## InAlPAs (space group R3m, rhombohedral)
optB88-vdW results
conventional cell volume (hexagonal axes): 300.4 Å³
number of atoms in the cell: 12
volume per atom: 25.04 Å³

## Cr2OSI2 (space group Pmm2, orthorhombic)
DFT (LDA) results
conventional cell volume: 130.9 Å³
number of atoms in the cell: 6
volume per atom: 21.81 Å³

## Na3Sr2PaS6 (space group C2/m, monoclinic)
r2SCAN+rVV10 results
conventional cell volume (24 atoms): 586.1 Å³

## TaSi (space group P2_13, cubic)
SCAN results
conventional cell volume (8 atoms): 124.4 Å³
volume per atom: 15.55 Å³

## Ag5Al4 (space group P6_3/mcm, hexagonal)
DFT (r2SCAN) results
conventional cell volume (18 atoms): 297.2 Å³

## NaGe2N3 (space group Cmc2_1, orthorhombic)
r2SCAN+rVV10 results
conventional cell volume (24 atoms): 290.4 Å³

## BeZnSi2As4 (space group I-4, tetragonal)
DFT (PBEsol) results
conventional cell volume (Z = 2): 321.3 Å³

## ZrMnAu2 (space group P4/nmm, tetragonal)
DFT (r2SCAN) results
conventional cell volume: 144.7 Å³
number of formula units Z: 2

## Hf2CuIn (space group I4/mmm, tetragonal)
DFT (r2SCAN) results
conventional cell volume: 302.2 Å³
number of atoms in the cell: 16
volume per atom: 18.89 Å³

## FeIn31O32 (space group I4mm, tetragonal)
HSEsol results
conventional cell volume: 2248 Å³
number of atoms in the cell: 128

## Ge2Al3GaO8 (space group P1, triclinic)
MACE-MPA-0 (machine-learned potential) results
conventional cell volume (14 atoms): 207.4 Å³

## TaMo2Pt (space group P42/mmc)
DFT (PBEsol) results
conventional cell volume: 126.3 Å³
number of atoms in the cell: 8
volume per atom: 15.79 Å³

## KLaSn2O6 (space group P4/mmm, tetragonal)
MACE-MPA-0+D3(BJ) (machine-learned potential) results
conventional cell volume (Z = 1): 135.7 Å³

## Y6Ga6Se2S (space group C2/m, monoclinic)
DFT (PBEsol) results
conventional cell volume: 634.0 Å³
number of atoms in the cell: 30

## Sc2TiNb2In (space group P4/mmm, tetragonal)
DFT (PBEsol) results
conventional cell volume: 119.1 Å³
number of formula units Z: 1

## FeCoN (space group Pmn2_1, orthorhombic)
PET-OMat-S (machine-learned potential) results
conventional cell volume: 54.85 Å³
number of atoms in the cell: 6

## ilmenite-type MnSnO3
PET-OMat-S (machine-learned potential) results
conventional cell volume (hexagonal axes): 377.9 Å³
number of atoms in the cell: 30

## Sr3Ag (space group R-3c, rhombohedral)
MACE-MPA-0 (machine-learned potential) results
conventional cell volume (hexagonal axes): 1131 Å³
number of formula units Z: 6

## MgHg3Se2Te2 (space group Cmm2, orthorhombic)
BEEF-vdW results
conventional cell volume: 543.0 Å³
number of formula units Z: 2
volume per atom: 33.94 Å³

## GeSi2O6 (space group C2)
PBE+D3 results
conventional cell volume: 231.3 Å³
number of atoms in the cell: 18

## KCrUO6(NO3) (space group P2_1/c, monoclinic)
DFT (r2SCAN) results
conventional cell volume (Z = 4): 846.6 Å³

## hcp Nb (space group P6_3/mmc, hexagonal)
WC results
conventional cell volume: 36.09 Å³
number of atoms in the cell: 2

## CdHg3S3Te (space group R3m, rhombohedral)
WC results
conventional cell volume (hexagonal axes): 660.3 Å³
number of formula units Z: 3

## Sr5AgZn4 (space group P4/mmm, tetragonal)
SevenNet-l3i5 (machine-learned potential) results
conventional cell volume: 304.7 Å³
number of atoms in the cell: 10